compound  symmetry  case  functional  remark  result
tetragonal SrLaGaO₄ (strontium lanthanum gallate)  I4mm  Li incorporated on the Sr sublattice (Li_{Sr})  r2SCAN with HSE06 band edges  -  number of unpaired electrons (q = +1) 0.00; number of unpaired electrons (q = 0) 1; number of unpaired electrons (q = -1) 0.00
rhombohedral SrNi₃(CO₃)₄  R32  at 600 K  r2SCAN+U  -  percentage ratio of third-order to harmonic forces under classical thermal sampling 18; percent of heat-carrying phonon scattering due to four-phonon processes 47; percentage contribution of tunneling to thermal conductivity 45
trigonal RuIr₂  P3̄m1  (0001)-oriented surface, Ir termination above Ru  r2SCAN  -  work function φ 5.28 eV
tetragonal RbNaS  P4/nmm  -  WC  -  calculated largest eigenvalue gap in the neighborhood of the Fermi level 2.363 eV; calculated E_gap (HOMO-LUMO) 2.363 eV
monoclinic Pd₂F₅  C2/c  -  r2SCAN  -  magnetic moment 0.00 μB per atom
triclinic Er₂(SeO₃)₃ (erbium selenite)  P1̄  at 600 K  r2SCAN  -  frequency ω at which the normalized cumulative κL of 100 nm grains reaches 50% 39 1/cm; frequency ω at which the normalized cumulative κL of 100 nm grains reaches 90% 177 1/cm
orthorhombic La₂BiCuS₅  Pnma  mobile holes (h⁺)  r2SCAN+SOC  The undoped crystal's own electrons and holes change the coefficient by 10 μV/K or more up to 10¹⁸ per cm³ at 900 K, and the second set's often at heavier doping and lower temperature too. Those values hang on the gap, and on giving electrons and holes the same relaxation time. r2SCAN usually makes a gap too narrow. HSE06 gives these bands a gap of 1.56 eV  Seebeck coefficient α for a doping density of 1e+18/cm³ at 900 K 430 μV K⁻¹; Seebeck coefficient α for a doping density of 1e+19/cm³ at 900 K 556 μV K⁻¹; Seebeck coefficient α for a doping density of 1e+20/cm³ at 900 K 364 μV K⁻¹; Seebeck coefficient α for a doping density of 1e+21/cm³ at 900 K 172 μV K⁻¹
NaGaGe2O6  C2/c  at 600 K  r2SCAN  -  lattice thermal conductivity along the a axis 1.7 W/m-K; κL along b 2.0 W/m-K; c-axis phonon thermal conductivity kph 2.5 W/m-K